Crystal  Space group  Method  Remark  Mean discharge potential against lithium with a lower cut-off of 0.05 V from the random-phase approximation (RPA) [V]
monoclinic CoNbO4  C2/m  the RPA on a reaction (on r2SCAN's orbitals, with some energies from r2SCAN)  from its rivals  1.50